| Compound | Method | Remark | Result |
|---|---|---|---|
| a-Ti0.68Bi0.32O1.84 | r²SCAN+rVV10 | a learned potential made the glass | mean Born charge (Bi) 4.60 e; mean Born charge (O) -2.72 e; mean Born charge (Ti) 5.15 e |
| a-SiBOxNy (Si:B = 89:11, O:N = 90:10) | r²SCAN+rVV10 | a learned potential made the glass; the cells have voids | mean Born charge (B) 2.21 e; mean Born charge (N) -1.92 e; mean Born charge (O) -1.66 e; mean Born charge (Si) 3.21 e |
| a-In0.39Ga0.35Zn0.26O1.37 | r²SCAN+rVV10 | a learned potential made the glass | mean Born charge (Ga) 2.93 e; mean Born charge (In) 3.24 e; mean Born charge (O) -2.08 e; mean Born charge (Zn) 2.14 e |
| a-SiYOxNy (Si:Y = 94:6, O:N = 52:48) | r²SCAN+rVV10 | a learned potential made the glass | mean Born charge (N) -2.23 e; mean Born charge (O) -1.87 e; mean Born charge (Si) 3.22 e; mean Born charge (Y) 3.53 e |